Calculated properties

crystal & symmetry & case & theory & remark & result & observed \\
\hline
Sc4CuAuC2 & P-6m2 & - & r2SCAN meta-GGA & - & reflectivity (450 nm) 56 %; reflectivity (550 nm) 52 %; reflectivity (633 nm) 49 %; reflectivity (650 nm) 48 % & - \\
silver hollandite (AgMn$_4$O$_8$) & - & - & HSE06 hybrid DFT & - & magnitude of the largest Mn magnetic moment within atomic spheres 2.92 Bohr magnetons & - \\
Li2UZr2Se6 & C2/m & - & r2SCAN meta-GGA & - & orbital-resolved DOS at E$_F$ for U 6d (eV⁻¹ per U atom) 0.48; orbital-resolved DOS at E$_F$ for U 5f (eV⁻¹ per U atom) 0.43; orbital-resolved DOS at E$_F$ for Zr 4d (eV⁻¹ per Zr atom) 1.02; orbital-resolved DOS at E$_F$ for Se 4p (eV⁻¹ per Se atom) 0.087 & - \\
Hg$_2$Ge$_2$AsP$_3$ & C2 & - & r2SCAN meta-GGA & - & E$_{form}$ 0.00 eV atom⁻¹ & - \\
Br1 H2 U1 & #166 & - & r2SCAN+rVV10 & - & net spin moment 0.00 Bohr magnetons per atom & - \\
Tl$_2$PtBr$_4$Cl$_2$ & C2/m & - & r2SCAN+rVV10 & - & m$_e$* (DOS) 0.84 m_e; effective density of states in the conduction band at 300 K 1.9e+19 per cm³; energy separation between the two lowest conduction bands 1.11 eV; valence-band hole effective mass 1.7 m_e; density of states effective mass of holes 6.0 m_e; effective density of states in the valence band at 300 K 3.7e+20 per cm³ & - \\
zirconium thallium carbide (Zr$_3$Tl$_2$C$_2$) & P$\bar{3}$m1 & - & r2SCAN meta-GGA & - & E$_{form}$ -0.69 eV atom⁻¹ & - \\
K$_3$Tm(PO$_4$)$_2$ & P2$_1$/m & - & r2SCAN meta-GGA & - & electron Fröhlich parameter α$_e$ 3.25; polaron binding energy for electrons 168 meV; m*$_{pol}$ (electron) 1.1 m_e; average energy of the polar longitudinal-optic modes 49 meV & - \\
Mo (100) [Im$\bar{3}$m] deposited on TaN (100) [Fm$\bar{3}$m] & - & - & r2SCAN+rVV10 & - & work of separation per unit area 5.67 J m-2; minimum interfacial distance 2.15 Å; contact potential difference (CPD) 0.784 eV & - \\
Cr2N & P-31m & dilute S solute & r2SCAN meta-GGA & it replaces N & ΔH$_{sol}$ at saturation 2.32 eV; change in volume on solute incorporation 13.7 Å³ per solute atom & - \\
C$_2$H$_8$Cl$_2$N$_4$S$_2$Zn & P$\bar{1}$ & - & HSE06+D3 & - & D$_{calc}$ 1.870 g/cc; mean nearest-neighbour distance 1.317 Å; length of lattice vector a 6.804 Å; unit-cell edge length b 7.178 Å; length of lattice vector c 11.95 Å; average S-site bond length (first coordination sphere) 1.719 Å & - \\
intermetallic LaPt & Pnma & - & r2SCAN meta-GGA & - & calculated energy band gap 0.00 eV & LaPt (Cmcm): band gap = 0 eV (a metal, no gap) \\
CaFeAsF & P4/nmm & at 300 K & r2SCAN meta-GGA & - & median mean free path of heat carriers 19 nm; median speed of heat-carrying phonons 2.3 km s⁻¹; median relaxation time τ of the heat carriers 9.0 ps & - \\
lanthanum titanium oxide (La$_7$Ti$_8$O$_{24}$) & R32 & double counting: following, bands: r2scan, kelvin: 600, wavelength: 633 & r2SCAN+DMFT at 600 K with no U on the anions & - & band gap in the paramagnetic state (DMFT optics) 0.0 eV; DMFT reflectance at 633 nm 8 %; DMFT absorption coefficient at 633 nm 6.1 per μm; DMFT optical conductivity integrated up to 0.5 eV, normalized to the band-structure value 74 %; solar absorptance α$_s$ of the smooth metallic surface (DMFT) 79 %; DMFT luminous transmittance of a 10 nm thick film 88 % & - \\
magnesium iridium gallium germanide (Mg$_3$IrGa$_3$Ge$_2$) & P$\bar{6}$2m & - & r2SCAN meta-GGA & - & orbital-resolved DOS at E$_F$ for Ir 5d (eV⁻¹ per Ir atom) 0.30; orbital-resolved DOS at E$_F$ for Ga 4s (eV⁻¹ per Ga atom) 0.081; orbital-resolved DOS at E$_F$ for Ga 4p (eV⁻¹ per Ga atom) 0.36; orbital-resolved DOS at E$_F$ for Ge 4s (eV⁻¹ per Ge atom) 0.025; orbital-resolved DOS at E$_F$ for Ge 4p (eV⁻¹ per Ge atom) 0.67 & - \\
PbBe4SSe4 & I-4m2 & - & r2SCAN meta-GGA & - & volume per atom 19.8 Å³/atom & - \\
hexagonal gallium nitride & - & calcium–calcium complex ($\mathrm{Ca_{Ga}}$–$\mathrm{Ca_{Ga}}$) & r2SCAN meta-GGA & the host may rearrange around Ca_Ga–Ca_Ga(+1) & metastable transition level ε(+1/0) measured from the VBM -0.17 eV & - \\
barium copper oxide (BaCu$_4$O$_4$) & P4/nbm & - & r2SCAN meta-GGA & - & volume per atom 14.8 Å³/atom & - \\
Cs2Ca2BiSb & P4mm & - & r2SCAN shifted to the HSE06 gap with spin–orbit coupling & - & long-wavelength refractive index 2.56; high-frequency relative permittivity 6.56; refractive index n (λ = 589 nm) 3.30; optical birefringence (λ → ∞) 0.001; double refraction for 589 nm light 0.100; threshold energy for direct absorption of 1 per micrometer 1.83 eV & - \\
Sn$_2$Cd$_2$SeTe$_3$ & Cmmm & - & PET-OMAD-S (machine-learned potential) & - & volume per atom 27.6 Å³/atom & - \\
La$_2$SbTe & Pmmn & - & r2SCAN+rVV10 & - & mean La Bader volume 24.6 Å^3; mean Sb Bader volume 44.3 Å^3; mean Te Bader volume 43.6 Å^3 & - \\
W (100) [Im$\bar{3}$m] deposited on B$_4$C (010) [Cm] & - & - & r2SCAN+rVV10 with HSE06 band edges & this method failed a lab check: a barrier's change between two metals on one substrate & n-type Schottky barrier height 2.37 eV; p-type Schottky barrier height 1.41 eV & - \\
Ba3Cu3Zn8 & Immm & - & r2SCAN meta-GGA & - & reflectivity (450 nm) 51 %; reflectivity (550 nm) 50 %; reflectivity (633 nm) 57 %; reflectivity (650 nm) 58 % & - \\
Ag2SiS3 & Cmc21 & (100) surface, 17.1 Å film & HSE12s & - & surface electron affinity 3.60 eV & - \\
indium aluminum arsenide (InAl$_2$As$_3$) & Cc & - & HLE16 & - & average electron effective mass 0.10 m_e & - \\
nickel tin fluoride (NiSnF$_6$) & R$\bar{3}$ & - & GGA-PBEsol & - & lowest ω$_{opt}$(Γ) (< 0 if imaginary) 123.2 cm^-1 & - \\
CrSbTe$_4$ & C2/m & - & r2SCAN+rVV10 & - & volume per atom 28.9 Å³/atom & - \\
amorphous SiO$_2$–Y$_2$O$_3$–MgO (58 mol% SiO$_2$, 23.5 mol% Y$_2$O$_3$, 18.5 mol% MgO) & - & - & r2SCAN meta-GGA & a learned potential made the glass & calculated E$_{gap}$ (incl. tail states) 4.481 eV & - \\
intermetallic ZrTi$_3$Fe$_4$ & P4/mmm & - & r2SCAN meta-GGA & - & magnetic moment on the zirconium atom -0.48 Bohr magnetons; magnetic moment on the iron atom 2.01 Bohr magnetons & - \\
Ag$_5$(BF$_4$)$_2$F$_4$ & P$\bar{1}$ & - & r2SCAN meta-GGA & - & net spin moment 0.00 Bohr magnetons per atom & - \\
zirconium rhodium aluminum silicide (Zr$_3$RhAl$_3$Si$_2$) & P$\bar{6}$2m & - & r2SCAN meta-GGA & - & bare Drude plasma energy 2.64 eV; minimum principal-axis bare plasma energy ħω_p,min 1.85 eV; first (lowest) plasmon energy 17.63 eV; solar absorptance α$_s$ (opaque) 46 %; fraction of daylight transmitted by a 10-nm-thick film 23 %; hyperbolic spectral bandwidth Δ(ħω) 0.00 eV & - \\
strontium chromate (SrCrO$_4$) & I4$_1$/a & oxygen vacancy ($\mathrm{V_{O}}$), in the growth that favours it most & r2SCAN with HSE06 band edges & further charges may be stable & defect formation energy E^f for a mid-gap Fermi level 0.09 eV & - \\